Ca3GeN (#221) / r2SCAN / formation energy from the elements -0.9 eV per atom
dithulium trisulfide (#206) / r2SCAN / average on-site harmonic force constant for thulium 143 N/m / average on-site harmonic force constant for sulfur 119 N/m